First-principles data

[derived from Berry phases for the Born charges (r2SCAN+U)] orthorhombic VO [#59]: largest principal Born effective charge of V = 2.22 e